DFT results

Q: What does HSE06@PBE give for ordered WS<sub>1.5</sub>Se<sub>0.5</sub> (space group No. 156) (P = 1.5 GPa)?
A: The theoretical energy gap is 1.31 eV.

Task: estimate the DFT-r2SCAN result for the (11-20) surface of In3P2As (space group P3m1) (4.2 Å film).
Answer: E<sub>surf</sub> 0.54 J m⁻²